First-principles data

PET-OMAD-S (machine-learned potential) gives D019 Ti3Sn (space group P63/mmc) a unit cell volume of 138.7 Å³ and a number of atoms in the cell of 8.
r2SCAN+U predicts that Co₄BeO₅ (space group I4̄m2) has a unit cell volume (20 atoms) of 213.8 Å³.
hybrid DFT (HSE06) gives In3SbP2As2 (space group Amm2) a unit cell volume of 453.9 Å³ and a number of atoms in the cell of 16.
hybrid DFT (HSE06) predicts that NbBiBa₂O₆ (space group R3̄) has a unit cell volume (hexagonal axes) of 469.2 Å³ and a number of atoms in the cell of 30.
DFT (r2SCAN) gives Ti2SnB (space group P63/mmc) a unit cell volume of 127.9 Å³ and a number of formula units Z of 2.
r2SCAN+D4 predicts that SiH₃I (space group P2₁/c) has a unit cell volume of 393.0 Å³ and a number of formula units Z of 4.
DFT (r2SCAN) predicts that ScLiB₂C₂ (space group Imm2) has a unit cell volume (Z = 2) of 100.7 Å³.
DFT (r2SCAN) predicts that In2Al3PAs4 (space group I-4m2) has a unit cell volume of 488.4 Å³ and a number of formula units Z of 2.
DFT (r2SCAN) predicts that wurtzite indium monophosphide (space group P6₃mc) has a unit cell volume of 102.9 Å³ and a number of formula units Z of 2.
DFT (r2SCAN) gives 1T-titanium(IV) telluride (space group P3̄m1) a unit cell volume (3 atoms) of 86.46 Å³.
CHGNet 0.3.0 (machine-learned potential) predicts that Ru₂LaP₂ (space group I4/mmm) has a unit cell volume (Z = 2) of 178.7 Å³.
Stillinger-Weber (force field) predicts that Cd2TeS (space group P-4m2) has a unit cell volume of 116.5 Å³ and a number of formula units Z of 1.